Calculated properties

Compound	Symmetry	Case	Theory	Remark	Result
PrScGe	I4/mmm	-	r2SCAN	-	states at the Fermi level 0.49 per eV per atom
orthorhombic Ni1 Rh2	Immm, no. 71	-	r2SCAN	-	permittivity at 633 nm (ε1) -28; permittivity at 633 nm (ε2) 32
orthorhombic S1 Te2 Y1	Cmcm, no. 63	-	r²SCAN+rVV10	-	interband ε2 (0.5 eV) 12; interband ε2 (0.75 eV) 15; interband ε2 (1 eV) 13; interband ε2 (1.25 eV) 5.0; interband ε2 (1.5 eV) 2.8; interband ε2 (2 eV) 2.3
orthorhombic In1 N2 Ti1 W1	Amm2, no. 38	-	r2SCAN	-	energy of formation -0.91 eV/atom
tetragonal Ir1 La2 O2 P2 Pd1	P-4m2, no. 115	-	r2SCAN	metallic, and in good metals electrons carry most of the heat	bulk over shear modulus 2.64; longitudinal sound speed 4.41 km/s; transverse sound speed 2.21 km/s; mean sound speed 2.48 km/s; Debye temperature 283 K; minimum lattice thermal conductivity 0.72 W/(m K)
amorphous Si71Al23B6 oxynitride with 60% N	-	-	r2SCAN	a learned potential made the glass	static dielectric constant 7.31
hexagonal lanthanum oxide	-	F<sub>O</sub>-O<sub>i</sub>	HSE06	F_O–O_i(-1) has rearranged away from the named sites	net spin moment (charge -1) 0 μB
orthorhombic HgC<sub>10</sub>N<sub>2</sub>H<sub>8</sub>Br<sub>2</sub>	Cmmm, no. 65	-	r²SCAN and r²SCAN+rVV10	has imaginary modes	electronic permittivity 3.54; ionic permittivity 3.00; refractive index 1.88; birefringence 0.352; reflectance below the gap 0.094; electronic polarisability 31.1 Å³ per formula unit